Simulation summary

DFT (r2SCAN) run on Y₆Co₂Al [Immm, #71] (remark: metallic, and in good metals electrons carry most of the heat) finished: Pugh's ratio B/G = 1.68, longitudinal wave speed cL = 4.39 km/s, vt = 2.53 km/s, mean acoustic wave velocity = 2.81 km/s, Debye temperature = 285 K, amorphous limit of the lattice thermal conductivity = 0.61 W m⁻¹ K⁻¹
DFT (r2SCAN) run on Y₂Au₂Si₃ [Cmcm, #63] finished: 450 nm reflectance = 49 %, 550 nm reflectance = 53 %, 633 nm reflectance = 53 %, 650 nm reflectance = 53 %
hybrid DFT (HSE06) run on Sr₂Ga₂S₅(100) surface [Pbca, #61], top layer half a layer of Sr₂S₂, then S, from the bulk band edges finished: surface IP = 5.7 eV
r2SCAN+rVV10 run on 2D heterostructure Bi₂Te₂S/MoO₃ (remark: unreliable, as it has next to no gap) finished: interlayer binding energy per unit area = 12.08 meV Å⁻²
DFT (r2SCAN) run on PbBiCu₄FeS₆ [Pmc2₁, #26] finished: hole eff. mass (a direction) = 1.1 m_e, hole mass along the b-axis = 2.6 m_e, hole eff. mass (c direction) = 2.7 m_e
DFT (LDA) run on NaCeS₂ [R3̄m, #166], with the lattice vectors of NaCeSe₂ finished: lowest zone-center optical phonon frequency (negative if imaginary) = 85.04 cm^-1
DFT (r2SCAN) run on ScZrSi [P6̄2m, #189] finished: shortest Sc–Si distance = 2.69 Å, shortest Zr–Si distance = 2.93 Å
DFT (r2SCAN) run on CaRh6As4 [P-6m2], Ge substituting for As (9-fold site), 1 in 12 finished: a-axis lattice constant = 7.227 Å, c lattice constant = 3.769 Å, mean dopant-site bond length (CN = 9) = 2.527 Å, relative variation of the volume per atom = -0.127 %